ordered In0.5Al0.5Se [I-42d]
functional: r2SCAN+rVV10
volume of the unit cell: 433.1 Å³
number of atoms in the cell: 16

SrTiO3 [P4mm]
functional: GGA-PBEsol
volume of the unit cell (5 atoms): 59.21 Å³
volume per atom: 11.84 Å³

LuSbO3 [R-3]
functional: GGA-PBE
volume of the unit cell (hexagonal axes): 461.9 Å³
number of formula units Z: 6

Cs4HClBr2 [P2/m]
functional: vdW-DF-C09
volume of the unit cell (Z = 1): 328.1 Å³

WPtAl [P4/nmm]
functional: EAM (force field)
volume of the unit cell: 95.97 Å³
number of formula units Z: 2
volume per atom: 15.99 Å³

cubic Laves phase Au2Bi
functional: PET-MAD-S 1.6 (machine-learned potential)
volume of the unit cell (24 atoms): 519.4 Å³

CdCu [P4/mmm]
functional: r²SCAN
volume of the unit cell: 31.34 Å³
number of formula units Z: 1

CsIrSe2 [R3m]
functional: r²SCAN
volume of the unit cell (hexagonal axes, Z = 3): 308.4 Å³

LiInTe2 [P-4m2]
functional: r2SCAN+rVV10
volume of the unit cell: 129.7 Å³
number of formula units Z: 1
volume per atom: 32.42 Å³

NbIr [P2/m]
functional: HSE
volume of the unit cell (Z = 3): 94.25 Å³

CaSnN2 [R-3m]
functional: vdW-DF
volume of the unit cell (hexagonal axes, Z = 3): 169.7 Å³

LaYAlScO6 [R3]
functional: PW91
volume of the unit cell (hexagonal axes, Z = 3): 425.4 Å³

ilmenite iron(II) titanate
functional: LAK
volume of the unit cell (hexagonal axes): 316.2 Å³
number of atoms in the cell: 30

KMg3In2 [Immm]
functional: r²SCAN
volume of the unit cell: 666.7 Å³
number of formula units Z: 4
volume per atom: 27.78 Å³

WSiC2 [P3m1]
functional: GGA-PBE
volume of the unit cell: 93.10 Å³
number of formula units Z: 2

Cs2Li4Br3Cl3 [I222]
functional: MS0
volume of the unit cell: 660.7 Å³
number of formula units Z: 2
volume per atom: 27.53 Å³